DFT results

* hexagonal Y$_{3}$Pt$_{2}$AgIn$_{3}$ (P-62m, #189): DFT-r2SCAN lightness (L*) 78, CIE 1976 a* coordinate -1, b* 6, chroma (C*$_{ab}$) 6
* orthorhombic ordered Ga$_{0.25}$Al$_{0.75}$As$_{0.75}$Sb$_{0.25}$ (Amm2, #38): MACE-MPA-0 (machine-learned potential) shear modulus (VRH average) 29.47 GPa, modulus of elasticity (Hill average) 76.95 GPa, VRH Poisson's ratio 0.305, H$_{V}$ (empirical estimate) 4.450 GPa, longitudinal acoustic velocity (polycrystalline average) 5.043 km s⁻¹, S-wave velocity of the polycrystalline material 2.669 km s⁻¹
* orthorhombic Sb$_{3}$AsS$_{6}$ (Cmc2$_{1}$, #36): r2SCAN+rVV10 (remark: has imaginary modes; without LO-TO splitting) highest optical phonon frequency at Γ 373 cm^-1
* tetragonal Ba$_{3}$Ta$_{4}$MoO$_{15}$ (P4/mbm, #127): r2SCAN+U theoretical band gap including spin-orbit coupling 0.00 eV
* monoclinic Sr$_{3}$BrCl$_{5}$ (C2/m, #12): r2SCAN + SOC valence-band spin splitting 0.00 meV, k-linear spin-splitting coefficient of the valence band 0.00 eV Å, spin-splitting energy ΔE (CB) 0.00 meV, spin-splitting coefficient α$_{CB}$ 0.00 eV Å
* triclinic V$_{2}$OF$_{5}$ (P1, #1): r2SCAN+U E$_{hull}$ 0.0 meV/atom, theoretical density 3.51 g/cm3
* Ta2PtS7 (C2/m): r2SCAN+rVV10 density of states at the Fermi energy 0.083 per eV per atom
* rhombohedral InBiTe$_{2}$ (R-3m, #166): DFT-PBEsol elastic stiffness constant C$_{44}$ 40.95 GPa, VRH Poisson's ratio 0.248, longitudinal acoustic velocity (polycrystalline average) 3.019 km s⁻¹, S-wave velocity of the polycrystalline material 1.748 km s⁻¹, Debye characteristic temperature from elastic data 181.6 K